{"compound": "Y4AgTeSe2", "space_group": "P2/m", "method": "r2SCAN+rVV10", "cell volume V [Å³]": 204.5, "number of formula units Z": 1}
{"compound": "PtSSe", "space_group": "Cm", "method": "rVV10", "cell volume V [Å³]": 491.7, "number of formula units Z": 8}
{"compound": "W2Se3Te", "space_group": "P3m1", "method": "DFT-LDA", "cell volume V [Å³]": 123.6, "number of formula units Z": 1}
{"compound": "YAg2", "space_group": "I4/mmm", "method": "GGA-PBE", "cell volume V [Å³]": 129.9, "number of formula units Z": 2, "volume per atom [Å³]": 21.65}
{"compound": "KBa2O6Br", "space_group": "R-3", "method": "HSE06 hybrid DFT", "cell volume V (hexagonal axes, 30 atoms) [Å³]": 453.1}
{"compound": "InAgS", "space_group": "R-3m", "method": "r2SCAN meta-GGA", "cell volume V (hexagonal axes) [Å³]": 877.5, "number of formula units Z": 12}
{"compound": "ordered Ba0.5Ca0.5NiRuGe2", "space_group": "C222", "method": "DFT-LDA", "cell volume V (20 atoms) [Å³]": 355.7}
{"compound": "Co2Sc3F15", "space_group": "P2/m", "method": "r2SCAN+U", "cell volume V (20 atoms) [Å³]": 318.6, "volume per atom [Å³]": 15.93}
{"compound": "MgCd2Se3", "space_group": "Imm2", "method": "PET-OMat-S (machine-learned potential)", "cell volume V (12 atoms) [Å³]": 346.2}
{"compound": "LaPd4In2", "space_group": "I4/mmm", "method": "r2SCAN meta-GGA", "cell volume V [Å³]": 269.8, "number of formula units Z": 2}
{"compound": "ThCu2", "space_group": "P6/mmm", "method": "r2SCAN meta-GGA", "cell volume V [Å³]": 57.57, "number of atoms in the cell": 3}
{"compound": "SrAgTeF", "space_group": "P4/nmm", "method": "PET-OMAD-S (machine-learned potential)", "cell volume V (Z = 2) [Å³]": 175.0}
{"compound": "Ba3Sc4O9", "space_group": "R-3", "method": "MACE-MPA-0+D3(BJ) (machine-learned potential)", "cell volume V (hexagonal axes, 48 atoms) [Å³]": 697.3}
{"compound": "Mg2Co3Pd3C2", "space_group": "P-4m2", "method": "MACE-MPA-0 (machine-learned potential)", "cell volume V (Z = 1) [Å³]": 123.1, "volume per atom [Å³]": 12.31}
{"compound": "Ni3Ga2Al", "space_group": "P4/mmm", "method": "r2SCAN meta-GGA", "cell volume V [Å³]": 71.10, "number of formula units Z": 1}
{"compound": "Ga3SbN3As", "space_group": "P3m1", "method": "r2SCAN-L", "cell volume V (Z = 1) [Å³]": 127.6, "volume per atom [Å³]": 15.95}
{"compound": "Bi2Si2O7", "space_group": "C2/m", "method": "BEEF-vdW", "cell volume V [Å³]": 318.7, "number of atoms in the cell": 22}
{"compound": "In3Al2As4Sb", "space_group": "Imm2", "method": "PET-OMAD-S (machine-learned potential)", "cell volume V [Å³]": 543.2, "number of formula units Z": 2, "volume per atom [Å³]": 27.16}
{"compound": "SbTeSe", "space_group": "C2/m", "method": "r2SCAN meta-GGA", "cell volume V [Å³]": 409.6, "number of atoms in the cell": 12, "volume per atom [Å³]": 34.14}
{"compound": "La3YZr4O14", "space_group": "R-3m", "method": "r2SCAN meta-GGA", "cell volume V (hexagonal axes) [Å³]": 928.6, "number of atoms in the cell": 66}
{"compound": "Rb18La5TiSb12O36", "space_group": "Cm", "method": "HSE06 hybrid DFT", "cell volume V (Z = 2) [Å³]": 3089}
{"compound": "NbVNi2", "space_group": "Imma", "method": "r2SCAN+rVV10", "cell volume V [Å³]": 208.2, "number of formula units Z": 4}
{"compound": "SbRh3", "space_group": "Pm-3m", "method": "PBEsol+SOC", "cell volume V [Å³]": 59.59, "number of formula units Z": 1, "volume per atom [Å³]": 14.90}
{"compound": "In6P4SbAs", "space_group": "Pm", "method": "GGA-PBEsol", "cell volume V (Z = 1) [Å³]": 327.3, "volume per atom [Å³]": 27.27}